Calculated properties

crystal & symmetry & system & method & remark & result & experiment \\
\hline
orthorhombic bismuth oxysulfide (Bi₂O₂S) & Pnnm & - & GGA-PBE & - & density ρ 8.56 g/cm^3; formation energy with respect to competing phases -11 meV/atom; cohesive energy 3.81 eV/atom & - \\
trigonal SnPb₂STe₂ & P-3m1 & - & GGA-PBEsol & doubtful: the gap is so narrow that the bands may be crossed or inverted & calculated Eg^dir 0.239 eV & - \\
K2NiF4-type FeSr₂O₄ & - & - & r2SCAN+U+rVV10 & - & calculated VBM–CBM gap 0.00 eV & - \\
rhombohedral NiMgO₂ & R-3m & (0001)-plane biaxial strain: +2.4%, cell clamped out of plane & PW91 & - & CBM effective mass 1.84 m0 & - \\
D022 titanium trialuminide & - & - & r²SCAN & - & rms electron velocity at the Fermi level 5.45 10⁵ m/s; ωp,max/ωp,min 1.10 & - \\
orthorhombic potassium cyanate (KOCN) & Ima2 & - & r2SCAN, of the electrons alone, at long wavelengths & - & refractive index (RI) 1.514; birefringence Δn 0.124 & - \\
rhombohedral Cd₂Ni₃S₂ & R-3m & - & r²SCAN & - & density ρ 6.85 g/cm^3; formation energy with respect to competing phases 57 meV/atom; cohesive energy 3.55 eV/atom; electronic density of states at the Fermi level N(EF) 0.38 per eV per atom & - \\
tetragonal TlKCl₄ & I4₁/a & - & r²SCAN & - & electronic part of the relative permittivity (εel) 3.00 & - \\
rock-salt lanthanum monosulfide & - & at 1.5 GPa & PBE+D3 & - & electronic density of states near the Fermi level (within about 0.2 eV) 0.545 states/eV per atom; average Fermi velocity 7.228 10⁵ m/s; orientationally averaged unscreened plasma frequency 5.894 eV; bulk resistivity × MFP, directional mean 10.93 10⁻¹⁶ Ω m² & - \\
hexagonal WC & P-6m2 & - & GGA-PBEsol & - & unit-cell parameter a 2.901 Å; cell parameter along the c axis 2.831 Å; density ρ 15.76 g/cm^3; average distance from each atom to its closest neighbor 2.193 Å & a = 2.9, c = 2.828 Å (WC type), density = 15.72 g/cm³ (hexagonal) \\
wurtzite AlN & P63mc & at 3 GPa & GW (G0W0 from PBEsol) & - & calculated VBM–CBM gap 5.91 eV & AlN (P63mc) at ambient pressure: band gap = 6.3 eV (direct) \\
cubic ordered Mg₀.₅Cd₀.₅Ag & Fm-3m & - & GGA-PBEsol & - & electronic density of states near the Fermi level (within about 0.2 eV) 0.263 states/eV per atom; average Fermi velocity 13.67 10⁵ m/s; Voigt–Reuss–Hill shear modulus 24.80 GPa; VRH-averaged elastic modulus E 67.93 GPa; elastic constant C11 94.08 GPa; elastic constant C12 83.11 GPa & - \\
orthorhombic SnCuKSe₃ & P222₁ & - & a calculation of effective masses (r2SCAN on HSE06's structure, without spin-orbit coupling) & - & avg. mh* 1.95 m0; electron density-of-states effective mass 0.18 m0; electron effective mass in the lightest direction 0.17 m0; largest principal value of the conduction-band effective mass tensor 0.23 m0; energy separation to the next conduction band at the CBM 1.01 eV; density of states effective mass of holes mdh 7.27 m0 & - \\
orthorhombic Sc₃IF₈ & Amm2 & - & r²SCAN & - & electronic part of the relative permittivity (εel) 2.45; wavenumber of the softest optical phonon 36 cm^-1; maximum phonon frequency ω_max at Γ (with NAC) 619 cm^-1; highest principal index of refraction 1.64; maximum principal-axis Born charge Z* for Sc 4.55 e & - \\
tetragonal Os₄LaCsP₄ & P4/mmm & - & GGA-PBE & - & total magnetic moment per atom 0.00 μ_B/atom & - \\
Cr2BeB3 & P63/mmc & - & r²SCAN & - & total magnetic moment per atom 0.00 μ_B/atom & - \\